First-principles data

crystal & symmetry & system & theory & remark & result \\
\hline
TiBi & P213 & on the lattice of ZrBi & r²SCAN & - & mean density of states in a window of roughly ±0.2 eV centred on E$_F$ 0.727 states/eV per atom; G$_{VRH}$ 17.25 GPa; Hill-averaged Young's modulus 46.31 GPa; elastic stiffness coefficient c$_{11}$ 87.28 GPa; elastic stiffness coefficient c$_{12}$ 29.66 GPa; elastic stiffness coefficient c$_{44}$ 12.08 GPa \\
SrMgGa2Al2 & P-3m1 & - & r²SCAN & - & real part of the relative permittivity at 633 nm -6.8; dielectric loss factor ε″ at 633 nm wavelength 24 \\
ML GaTe contacted by Ru(0001) & - & - & r2SCAN+rVV10 with HSE06 band edges & this method failed a lab check: a barrier's change between two contacts, against spectra & electron injection barrier 0.755 eV; hole injection barrier 1.368 eV \\
monoclinic Cu$_2$HgGeSe$_2$S$_2$ & C2 & - & HSE06 + SOC & - & electron effective mass 0.11 m0 \\
orthorhombic barium monosilicide (BaSi) & Cmcm & hole carriers & HSE06 + SOC & - & thermopower S with 1e+18 carriers/cm³ at 600 K -2 uV/K; thermopower S with 1e+19 carriers/cm³ at 600 K -2 uV/K; thermopower S with 1e+20 carriers/cm³ at 600 K 1 uV/K; thermopower S with 1e+21 carriers/cm³ at 600 K 20 uV/K \\
monoclinic Er$_3$PdSn$_3$(1 0 $\bar{1}$) slab & C2/m & - & r²SCAN & - & electron work function 3.53 eV \\
tetragonal Y$_4$ZrAl$_5$ & P4/mmm & - & GGA-PBEsol & - & lowest zone-center optical phonon frequency (negative if imaginary) 71.81 cm^-1 \\
triclinic Mn$_3$(P$_2$O$_7$)$_2$ & P$\bar{1}$ & - & r2SCAN+U & - & closest P–O contact distance 1.49 angstrom; closest Mn–O contact distance 1.86 angstrom \\
triclinic CaFeF$_6$ & P$\bar{1}$ & - & HSE & - & magnitude of the largest Fe magnetic moment within atomic spheres 3.27 μB; magnitude of the largest F magnetic moment within atomic spheres 0.12 μB \\
NbIr4 & I4/m & - & PET-OMat-S (machine-learned potential) & - & E$_f$ -0.33 eV/atom \\
rhombohedral CdSiCl$_6$ & R$\bar{3}$ & - & PET-MAD-S 1.6+D3(BJ) (machine-learned potential) & - & lowest zone-center optical phonon frequency (negative if imaginary) 72.18 cm^-1 \\
orthorhombic CuInHfS$_4$ & Imma & F$_{S}$ defect, 8h site at (0, 0.01, 0.25) & r2SCAN with HSE06 band edges & further charges may be stable & (+1/0) thermodynamic transition level above the valence band edge 1.29 eV; donor ionization energy (+1/0) 0.01 eV \\
tetragonal TaFe$_4$Al$_3$(1 1 0) slab & P4/mmm & film thickness 6.2 Å & GGA-PBEsol & - & surface formation energy 2.51 J/m2 \\
Fd-3m TiW(100) [bcc (100)] on Fm-3m HfN(100) & - & - & r2SCAN+rVV10 & - & ideal work of separation 5.04 J/m2; minimum distance across the interface d$_{min}$ 2.14 angstrom; contact potential difference Φ(TiW) − Φ(HfN) 1.63 eV \\
tetragonal strontium orthogermanate (Sr$_2$GeO$_4$) & I4/mmm & temp. 600 K & r²SCAN & - & cubic-to-harmonic force ratio in percent at classical thermal displacements 20; percentage contribution of four-phonon processes to the scattering of heat-carrying phonons 9; coherence contribution to lattice thermal conductivity in percent 10 \\
trigonal K$_3$LiPu$_2$O$_9$ & P$\bar{3}$m1 & - & r2SCAN+U & - & electric field gradient V$_{zz}$ at Li 0.00 ×10²¹ V/m² \\
Ag2PbSe2O8 & R-3m & - & GGA-PBEsol & doubtful & harmonic mean of the directional hole effective masses 3.616 m0 \\
Ga2Ge2Se & I41/amd & - & r²SCAN & - & crystal density 5.09 g/cm3; signed distance to the hull of all other phases (positive above) 18 meV/atom; cohesive energy E$_c$ 3.46 eV/atom; N(E$_F$) 0.01 per eV per atom \\
tetragonal ordered Ge$_{0.25}$Si$_{0.75}$ & P$\bar{4}$m2 & - & r²SCAN & signs depend on the cell's orientation & e$_{15}$ -0.02 C/m2; e$_{31}$ -0.02 C/m2 \\
orthorhombic strontium arsenide (Sr$_3$As$_2$) & Immm & - & r²SCAN & - & harmonic mean of the directional hole effective masses 0.753 m0 \\
thortveitite-type indium disilicate & - & Hg$_{In}$ defect, substituted fraction x = 1/6 & HSE & - & substitution energy 5.44 eV \\
chalcopyrite magnesium silicon arsenide & I$\bar{4}$2d & - & derived from HSE06 and from an estimate of the branch point (r2SCAN+rVV10) & - & E$_{BP}$ − E$_{VBM}$ (shifted) 0.701 eV \\
triclinic Fe$_3$Ga$_2$Si$_3$ & P$\bar{1}$ & - & r²SCAN & - & closest Fe–Si contact distance 2.23 angstrom; closest Fe–Ga contact distance 2.40 angstrom \\
Hf2TeS6 & C2/m & Ni on Hf's site, in the growth that favours it most & r2SCAN+rVV10 with HSE06 band edges & - & defect formation enthalpy with the Fermi energy at midgap 1.02 eV \\
tetragonal Y$_2$IrCuC & P4/mmm & - & r²SCAN & - & average Y Bader charge 1.74 e; average Ir Bader charge -0.91 e; average Cu Bader charge -1.11 e; average C Bader charge -1.45 e \\
monoclinic BaMn(AsO$_4$)$_2$ & C2/m & temp. 300 K & r2SCAN+U & - & cubic-to-harmonic force ratio in percent at classical thermal displacements 15; percentage contribution of four-phonon processes to the scattering of heat-carrying phonons 20; coherence contribution to lattice thermal conductivity in percent 13 \\
orthorhombic BaBi$_5$ & Cmmm & - & r2SCAN+rVV10 & - & reflectance dip wavelength 690 nm; reflectivity at the dip 66 % \\
sodalite-type tetracalcium trialuminate & - & V$_{Ca}$ (q = 0) defect, in the calcium-rich limit & r²SCAN & - & defect formation enthalpy ΔH$_f$ 10.40 eV \\
tetragonal Ti$_2$MnB$_2$ & P4/mbm & - & r²SCAN & - & elastic constant C$_{11}$ 481 GPa; elastic constant C$_{12}$ 121 GPa; elastic constant C$_{13}$ 127 GPa; elastic constant C$_{33}$ 438 GPa; elastic constant C$_{44}$ 220 GPa; elastic constant C$_{66}$ 207 GPa \\
tetragonal LaSc$_5$Rh$_4$(1 0 1) slab & P4/mmm & film thickness 12.6 Å & GGA-PBEsol & - & electron work function 3.61 eV \\
tetragonal Ti$_2$IrSi$_2$ & P4/mbm & - & HSE & - & volume 14.4 A^3/atom \\
TiNbRu3Ag & Amm2 & - & optB88-vdW & - & E$_f$ -0.17 eV/atom \\